Calculated properties

[hybrid DFT (HSE06)] La6GdSe8 [Fm-3m, #225]: spin polarization near the Fermi level = 7.62 %, isotropic shear modulus μ (Hill approximation) = 35.32 GPa, VRH-averaged elastic modulus E = 89.36 GPa, C11 = 154.8 GPa, C12 = 17.69 GPa, C44 = 21.89 GPa
[r2SCAN+rVV10] C9H7Cl2NO [P-1, #2]: number of electrons in occupied 2p states per N atom = 3.3, band center ε_2p − E_VBM of occupied N states = -7.08 eV, number of electrons in occupied 3p states per Cl atom = 5.4, band center ε_3p − E_VBM of occupied Cl states = -2.04 eV
[DFT (r2SCAN)] La2Ni2Ru [C2/c, #15]: V/N = 19.9 Å^3/atom
[DFT (r2SCAN)] Ca2RuAl3 [R-3m, #166]: ρλ product along the least favorable axis = 16.9 ×10⁻¹⁶ Ω m², spin polarization of the current = 18 %
[DFT (r2SCAN)] La2CoPd3Ge4 [P4mm, #99]: C11 = 186 GPa, C12 = 63.8 GPa, C13 = 107 GPa, C33 = 170 GPa, C44 = 58.2 GPa, C66 = 22.3 GPa
[DFT (r2SCAN)] SrZr3N4 [R-3m, #166]: R(450 nm) = 14 %, R(550 nm) = 26 %, R(633 nm) = 74 %, R(650 nm) = 76 %
[DFT (r2SCAN)] NaY(CO3)F2 [Pnma]: number of electrons in occupied 2p states per F atom = 5.6, band center ε_2p − E_VBM of occupied F states = -3.15 eV
[r2SCAN+rVV10] CaY2Se2S2 [Pnma, #62]: G = 31 GPa, Young's modulus E = 79 GPa
[DFT (r2SCAN)] CaPdPb [P-62m, #189]: Ca 3d projected DOS at the Fermi level (states/eV per Ca atom) = 0.36, Pd 4d projected DOS at the Fermi level (states/eV per Pd atom) = 0.16, Pb 6s projected DOS at the Fermi level (states/eV per Pb atom) = 0.025, Pb 6p projected DOS at the Fermi level (states/eV per Pb atom) = 0.78
[HISS] CaNiSb2(100) surface [P4/nmm, #129], 10.8 Å thick: theoretical E_gap = 0.00 eV
[DFT (r2SCAN)] Y2RhZn16 [R3m]: unscreened Drude plasma energy = 3.28 eV, smallest principal value of unscreened ħω_p = 3.04 eV, lowest bulk plasmon energy = 13.39 eV, localized surface plasmon resonance quality factor −ε1/ε2 at 633 nm = 0.28, solar energy absorption of an opaque layer = 34 %, daylight transmission at 10 nm thickness = 22 %
[r2SCAN+rVV10] Ba2AsP [Cm, #8], calculated at 300 K: lattice thermal conductivity κL of an individual 100 nm crystallite along the a axis = 2.3 W m-1 K-1, grain-interior phonon thermal conductivity parallel to b at 100 nm grain size = 2.4 W m-1 K-1, c-axis lattice thermal conductivity of a single 100 nm grain = 1.4 W m-1 K-1
[PBE0-1/3] ScBr2I [Cmcm, #63]: theoretical Eg (direct) = 3.865 eV
[DFT (r2SCAN)] Sr2MgIr3Sb4 [P-4m2, #115]: lightness (L*) = 67, CIELAB red-green coordinate a* = 7, yellowness (b*) = 13, chroma C* = 14
[r2SCAN+rVV10] Ca2La2Sb2N [I4/mmm, #139]: unscreened Drude plasma energy = 2.67 eV, smallest principal value of unscreened ħω_p = 1.66 eV, lowest bulk plasmon energy = 10.90 eV, solar energy absorption of an opaque layer = 67 %, daylight transmission at 10 nm thickness = 45 %, spectral width of the hyperbolic regime = 0.14 eV
[DFT (r2SCAN)] TaMnFeGe [F-43m, #216] (remark: signs depend on the cell's orientation): piezoelectric stress coefficient e14 = -0.18 C m⁻²
[DFT-PBEsol] ScZr3O [R-3m, #166], tungsten incorporated on the zirconium sublattice, 1 of 21 replaced: mean density of states in a window of roughly ±0.4 eV centred on EF = 0.977 states/eV per atom
[DFT (r2SCAN)] Fe4PtPd2Ni3 [P4mm], Co substituting for Fe (site 4 of 4), 12.5% Co: mean density of states in a window of roughly ±0.4 eV centred on EF = 0.767 states/eV per atom, spin polarization near the Fermi level = -55.87 %, net μ_spin per cell = 29.29 Bohr magnetons, max. atomic spin moment ms = 3.177 Bohr magnetons
[PET-MAD-S 1.6+D3(BJ) (machine-learned potential)] Ca2Zn3Se4Te [Imm2, #44] (remark: without LO-TO splitting): highest optical phonon frequency at Γ = 291 cm-1
[HSE06+D3(BJ)] Pt3PdS8 [R-3m]: theoretical E_gap = 0.94 eV
[DFT (r2SCAN)] ScW2Al4 [I4/mmm, #139]: C11 = 274 GPa, C12 = 111 GPa, C13 = 65.4 GPa, C33 = 382 GPa, C44 = 80.0 GPa, C66 = 133 GPa
[r2SCAN+rVV10] Ti2ZrMoS8 [P2/m]: mean density of states in a window of roughly ±0.4 eV centred on EF = 0.255 states/eV per atom, spin polarization near the Fermi level = 56.65 %, max. atomic spin moment ms = 1.425 Bohr magnetons
[DFT (r2SCAN)] Mg2RhIrO8 [Cmmm, #65]: EFG Vzz (Mg) = -0.26 ×10²¹ V/m², quadrupole asymmetry parameter for magnesium = 0.78, absolute value of the nuclear quadrupole coupling constant of magnesium = 1.25 MHz, highest nuclear quadrupole resonance frequency of magnesium = 0.342 MHz, EFG Vzz (Rh) = -3.78 ×10²¹ V/m²
[DFT (r2SCAN)] CaTi2N3 [Immm]: ρ(300 K) = 48.1 μΩ cm